Formula, Symmetry, Method, Result
La4Co3Ru, R-3m, r2SCAN meta-GGA, "volume of the unit cell (hexagonal axes, 48 atoms) 1298 Å³"
Sn2C3, Imma, rVV10, volume of the unit cell (20 atoms) 389.7 Å³
U2AsN2, "P-3m1, no. 164", HSE06 hybrid DFT, volume of the unit cell 86.03 Å³; number of atoms in the cell 5; volume per atom 17.21 Å³
Al3RhRu2, "Cmmm, no. 65", r2SCAN+rVV10, volume of the unit cell (Z = 2) 157.8 Å³; volume per atom 13.15 Å³
RuPd2Ni3Si3, Amm2, SevenNet-l3i5 (machine-learned potential), volume of the unit cell (18 atoms) 227.0 Å³; volume per atom 12.61 Å³
Na6OTe2, "Fm-3m, no. 225", SevenNet-l3i5 (machine-learned potential), volume of the unit cell 913.7 Å³; number of atoms in the cell 36; volume per atom 25.38 Å³
AlGaP2, P-4m2, PBEsol+D3(BJ), volume of the unit cell 80.56 Å³; number of formula units Z 1
Hf2Ir2CoNiGa2, P-4m2, DFT (PBEsol), volume of the unit cell (Z = 1) 116.5 Å³
In2RbIBr2, "I4/mmm, no. 139", HSE06 hybrid DFT, volume of the unit cell (12 atoms) 509.1 Å³
alpha-Ga2O3, R-3c, PET-OMat-S (machine-learned potential), volume of the unit cell (hexagonal axes) 303.0 Å³; number of formula units Z 6
galena (lead(II) sulfide), "Fm-3m, no. 225", WC, volume of the unit cell 209.3 Å³; number of formula units Z 4; volume per atom 26.16 Å³
U2CdK2Se6, "C2/m, no. 12", r2SCAN+rVV10, volume of the unit cell 679.4 Å³; number of formula units Z 2
AuCoSb4, "P2/m, no. 10", SevenNet-0 (machine-learned potential), volume of the unit cell 142.7 Å³; number of formula units Z 1
MoTa5W2, "P4/mmm, no. 123", DFT (PBEsol), volume of the unit cell (8 atoms) 134.0 Å³; volume per atom 16.75 Å³
Sr3Sn4As5, P-3m1, r2SCAN+rVV10, volume of the unit cell 335.3 Å³; number of formula units Z 1
CoFe, Fd-3m, DFT (PBE), volume of the unit cell (32 atoms) 364.7 Å³
CoIrNi6, "P4/mmm, no. 123", MACE-MPA-0 (machine-learned potential), volume of the unit cell 91.85 Å³; number of atoms in the cell 8; volume per atom 11.48 Å³
PuCl3 (plutonium trichloride), "P6_3/mmc, no. 194", DFT (PBEsol), volume of the unit cell 175.7 Å³; number of atoms in the cell 8
SrPbSn2O6, P4/mmm, DFT (PBE), volume of the unit cell (Z = 1) 139.4 Å³
ZnAl2Se4 (zinc aluminum selenide), "I-4, no. 82", PET-OMAD-S (machine-learned potential), volume of the unit cell (Z = 2) 329.5 Å³; volume per atom 23.54 Å³
Ni2SiO4, Fd-3m, HSEsol, volume of the unit cell (56 atoms) 507.4 Å³
SnTlCsF6, "P312, no. 149", PET-MAD-S 1.6 (machine-learned potential), volume of the unit cell 210.5 Å³; number of formula units Z 1
ScMn2BiO6, "R3, no. 146", DFT (PBE), "volume of the unit cell (hexagonal axes, Z = 3) 357.6 Å³"
rutile hafnia, -, DFT (PBE), volume of the unit cell 77.32 Å³; number of atoms in the cell 6; volume per atom 12.89 Å³
WSe2 (tungsten diselenide), "P6_3/mmc, no. 194", HSE06+D3, volume of the unit cell (6 atoms) 113.6 Å³
Sn2K2Se3, "I2_13, no. 199", r2SCAN+rVV10, volume of the unit cell 959.8 Å³; number of formula units Z 4
orthorhombic antimony triselenide, -, r2SCAN+D4, volume of the unit cell 561.6 Å³; number of formula units Z 4
ordered NaAuTe0.5Se0.5, "P4mm, no. 99", PET-MAD-S 1.6 (machine-learned potential), volume of the unit cell (6 atoms) 141.8 Å³; volume per atom 23.63 Å³
Al7P4As3, "R3, no. 146", revTPSS, volume of the unit cell (hexagonal axes) 905.6 Å³; number of formula units Z 3
ordered CdS0.25Se0.25Te0.5, "I-42m, no. 121", vdW-DF-C09, volume of the unit cell (16 atoms) 492.4 Å³
CrK2Se2, "Cmcm, no. 63", DFT (PBE), volume of the unit cell 610.4 Å³; number of atoms in the cell 20
Ga3Zn4PtCa2, "P-4m2, no. 115", r2SCAN meta-GGA, volume of the unit cell (10 atoms) 186.8 Å³